First-principles data

According to BLYP, HgCu5 [P-62m] has a lowest zone-centre optic mode frequency (negative when imaginary) of 92.31 cm⁻¹.
At the r2SCAN level, La2Al3Sn3 [No. 47] shows a ρλ figure of merit along the worst transport axis of 14.5 ×10⁻¹⁶ Ω m².
At the r2SCAN+rVV10 level, Pt2SnO6 [C2/m] shows an atomic volume of 12.0 Å³ per atom.
At the PBEsol level, Mg3Pd6Ag2Au [No. 12] ((001) biaxial strain, ε = +1.6%) shows a calculated Eg of 0.00 eV.
According to r2SCAN+rVV10, BaHCl (001) on an AlSb (100) substrate has a separation work of 0.51 J/m^2, a shortest interatomic distance across the interface of 2.41 Å and an interface dipole Δ of -1.20 eV.
At the r2SCAN+rVV10 level, Sn2BiF [No. 166] shows an atomic volume of 23.9 Å³ per atom.
At the r2SCAN level, ScSbO4 [No. 14] shows an electron band mass of 0.50 m₀.
According to r2SCAN with HSE06 band edges, the O self-interstitial in Mg3ZnO4 [No. 215] (remark: further charges may be stable) has a (0/+1) CTL above the VBM of 0.81 eV, a (0/+1) CTL below the CBM of 3.65 eV, a (-2/0) CTL above the VBM of 3.78 eV and a (-2/0) CTL below the CBM of 0.67 eV.
At the r2SCAN level, BaGa [No. 166] (+3% uniaxial deformation along [11-20], cell otherwise fixed) (remark: without LO-TO splitting) shows a top zone-centre optical mode of 208 cm⁻¹.
At the HSE06 level, HfFeCo2 [R-3m] shows a calculated Eg of 0.00 eV.
According to r2SCAN, LiTmCu4 [No. 216] has a volumetric mass density of 8.24 g/cm3, an energy above the convex hull of competing phases of -6 meV/atom and a total DOS at the Fermi energy of 0.62 per eV per atom.
According to r2SCAN+SOC, BaAgAuSiTe4 [No. 5] has an energy separation of the spin-split valence bands of 27 meV and a spin-splitting energy ΔE (CB) of 40 meV.
According to r2SCAN, YNi2Al5 [No. 139] has a number of 4d electrons per yttrium atom in filled states of 2.7, an Y 4d-band center vs. EF (occupied states) of -2.14 eV, a number of 3d electrons per nickel atom in filled states of 8.9, a Ni 3d-band center vs. EF (occupied states) of -2.30 eV, a number of 3p electrons per aluminum atom in filled states of 2.2 and an Al 3p-band center vs. EF (occupied states) of -3.52 eV.
At the r2SCAN level, AgCrTiS4 [No. 10] shows a second-order elastic constant C46 of 4.3 GPa.
At the r2SCAN level, LaFeSn3 [No. 107] shows an ε2 at 3 eV excluding the intraband (Drude) term of 17 and an ε2 at 5 eV excluding the intraband (Drude) term of 8.3.
According to MACE-MPA-0 (machine-learned potential), AgTlTe [No. 187] has a bulk modulus K of 28 GPa.